First-principles data

* scheelite-type MoCaO4 (space group I41/a): SevenNet-0 (machine-learned potential) unit cell volume 325.3 Å³, number of formula units Z 4